Crystal & Symmetry & Functional & Remark & Mixing energy relative to PtCo3Al4 and PtRu3Al4 in the P4/mmm structure [meV/atom] \\
\hline
PtCo2RuAl4 & I4/mmm & DFT (r2SCAN) & doubtful: the cell and its end members may not have kept one structure & -20.79 \\